Calculated properties

Crystal  Symmetry  Method  Reflection dip wavelength λ<sub>dip</sub> [nm]  Minimum reflectance of the dip [%]
orthorhombic Sc<sub>5</sub>CAs<sub>2</sub>  No. 55  r2SCAN meta-GGA  560  28
orthorhombic Y<sub>6</sub>PdAu<sub>5</sub>  No. 65  r2SCAN meta-GGA  460  27